Computed values

Compound	Space group	System	Theory	Remark	Result
ordered In0.2Al0.8P0.8Sb0.2	R3m	-	BEEF-vdW	-	calculated E_g 0.55 eV
ordered Sr0.5Ca0.5Mg0.5Zn0.5	P4mm	-	DFT (r2SCAN)	-	D(E_F) 0.76 per eV per atom
IrPtBaGe2	I-4m2	-	DFT (PBEsol)	-	electronic density of states near the Fermi level (within about 0.4 eV) 0.443 states/eV per atom
AuAgF5	P-1	-	hybrid DFT (HSE06)	-	magnitude of the largest Ag magnetic moment within atomic spheres 0.56 Bohr magnetons
crystalline TaV on amorphous HfO2 with 4.5 O/nm² between them	-	-	r2SCAN with HSE06 band edges	a learned potential made the glass; doubtful	p-type SBH 4.057 eV
Pt2ZnAl	P4/mmm	-	r2SCAN+rVV10	-	ρ 14.19 g/cm3; energy above the lowest-energy combination of other phases 17 meV/atom; cohesion energy 5.27 eV per atom; electronic density of states at the Fermi level N(E_F) 0.22 per eV per atom
AgCoSe2O6	Pna21	-	r2SCAN+U	-	2p orbital population per O atom (occupied states) 4.9; centroid of the occupied O 2p PDOS (E_VBM = 0) -3.61 eV
half-Heusler BiCoZr	-	Sb replacing Bi (SbBi), at the chemical potential limit most favorable to the defect	r2SCAN with HSE06 band edges	-	defect formation energy of the 0 charge state for E_F at the valence band edge -0.06 eV
W2Ag2O7	P-1	S replacing O (SO), 2i position, fractional coordinates 0.17, 0.51, 0.7	r2SCAN with HSE06 band edges	-	N_unpaired (q = +2) 0.00; N_unpaired (q = +1) 1; N_unpaired (q = 0) 0.00
B4 ZnO	-	Na–S defect pair (NaZn–SO)	hybrid DFT (HSE06)	Na_Zn–S_O(+5) can rearrange into a lower defect; the host may rearrange around Na_Zn–S_O(+5); Na_Zn–S_O(+5) may not be converged; shallow levels aren't counted	maximum stable defect charge q 5 e
HfS2Br2	C2/m	2D sheet, 1-layer slab	r2SCAN+D3(BJ)	-	energy of cleavage 0.23 J/m2
AuLa3	Pnma	-	DFT (r2SCAN)	-	magnetisation μ_0M 0.045 T; spin polarization of the density of states at the Fermi level 10 %